First-principles data

PbHgSSe [P2/m, no. 10]
functional: MS0
unit cell volume: 199.9 Å³
number of formula units Z: 2